diffusion Monte Carlo on cohesion (with LDA's fixed nodes, against r²SCAN) run on Li2CaC4 [Pnma] finished: cohesive energy correction ΔE_coh from diffusion quantum Monte Carlo = -0.01 eV atom⁻¹